compound, space group, system, theory, ΔEf [eV/atom]
Ta7VC4, "Pm, #6", -, PBEsol, -0.6
Gd2YNiPt2Sn3, Amm2, -, r²SCAN, -1.0
LaY2Cu, "P4/mmm, #123", -, TM, 0.0
SmMgSi, "P-62m, #189", -, r²SCAN, -0.6
Sc8P3Se4, "C2/m, #12", -, r²SCAN, -1.7
Ba5PI5, "C2/m, #12", -, r²SCAN+rVV10, -1.7
Ca3Co5Al2Si5, "Imm2, #44", -, r²SCAN, -0.4
In2AlSb2As, "Cm, #8", -, PET-MAD-S 1.6 (machine-learned potential), -0.3
Sr4BaO5, I4/m, -, r²SCAN, -3.0
CdZn3S2Te2, "R3m, #160", -, vdW-DF3-opt1, -0.5
NbxTa1−xB2 (x = 0.25), "P6/mmm, #191", randomly mixed alloy, r²SCAN, -0.7
C7H7N3OS, "P-1, #2", -, r²SCAN+rVV10, -0.1
C7H16N2O4S, "P-1, #2", -, r²SCAN+rVV10, -0.4
BaLa4Si3O13, "P63, #173", -, r²SCAN, -3.5
ScHf15Ti16Al16, "P-3m1, #164", -, r²SCAN, -0.3
CsKHgCl4, "P21/m, #11", -, r²SCAN+rVV10, -1.7